Calculated properties

Crystal; Symmetry; System; Theory; Remark; Result
amorphous Zr-Nb-O (cation ratio Zr:Nb = 60:40); -; -; r2SCAN+rVV10; a learned potential made the glass; ρ 5.16 g cm⁻³
Fe12Mn3Ni intermetallic; Pm-3m, no. 221; -; SOGGA; -; mean atomic volume 10.7 Å³/atom
Ca3Ag intermetallic; Pnma, no. 62; -; DFT-r2SCAN; -; "4d-projected electron count per Ag site in the occupied bands 9.9; Ag 4d-band center vs. E_F (occupied states) -5.14 eV"
BaGaAs; Cm; -; r2SCAN+rVV10; -; enthalpy of formation -0.89 eV atom⁻¹
magnesium zinc oxide Mg3ZnO4; P4/mmm, no. 123; (111) facet, outermost layer ZnO, subsurface MgO, from the bulk band edges; DFT-HSE06; -; surface electron affinity (EA) 1.18 eV
zinc palladium oxide ZnPd3O6; Cmmm, no. 65; -; r2SCAN shifted to the HSE06 gap; -; "zero-frequency electronic refractive index 3.33; optical permittivity ε_opt 11.1; refractive index at 589 nm 3.83; Δn (long-wavelength limit) 0.255; Δn(589 nm) 0.262; threshold energy for direct absorption of 1 per micrometer 1.31 eV"
CuSc2SbO6; R3; -; DFT-r2SCAN; -; "mean net atomic charge of Cu from Bader analysis 0.74 e; mean net atomic charge of Sc from Bader analysis 2.13 e; mean net atomic charge of Sb from Bader analysis 2.99 e; mean net atomic charge of O from Bader analysis -1.33 e"
amorphous Si0.507B0.493:H (25 at.% H, mass density 2.259 g cm⁻³); -; -; r2SCAN+rVV10; "a learned potential made the glass; this method failed its lab check; its conductivities tend to be low"; "vibrational thermal conductivity at 100 K in the Allen–Feldman model 0.343 W m⁻¹ K⁻¹; vibrational thermal conductivity at 150 K in the Allen–Feldman model 0.453 W m⁻¹ K⁻¹; vibrational thermal conductivity at 200 K in the Allen–Feldman model 0.521 W m⁻¹ K⁻¹; vibrational thermal conductivity at 250 K in the Allen–Feldman model 0.566 W m⁻¹ K⁻¹; vibrational thermal conductivity at 400 K in the Allen–Feldman model 0.636 W m⁻¹ K⁻¹; vibrational thermal conductivity at 500 K in the Allen–Feldman model 0.659 W m⁻¹ K⁻¹"